First-principles data

Task: estimate the HISS result for Nb2IrCo3 (R-3m).
Answer: lowest optical-branch frequency at the BZ center (negative for an imaginary mode) -91.68 cm⁻¹

Q: What does r2SCAN+rVV10 give for an I$\bar{4}$3d Cu$_{15}$Si$_4$(100)/F$\bar{4}$3m ZnTe(100) stack (remark: this method failed a lab check: work of separation)?
A: The work of separation is 1.04 J/m2.

Task: estimate the PET-OMat-S (machine-learned potential) result for Sc$_2$LiAgSe$_4$ (Ima2, #46).
Answer: E$_f$ -1.30 eV per atom

Q: What does vdW-DF-cx give for Ag$_7$Cu (P4/mmm, #123) (remark: doubtful: it includes the strain energy of another functional's geometry)?
A: The E$_f$ is 0.03 eV per atom.